Formula & Space group & Theory & Surface formation energy [J/m^2] \\
\hline
(1-11) BiN$_{9}$ surface & P-1 & r2SCAN & 0.2 \\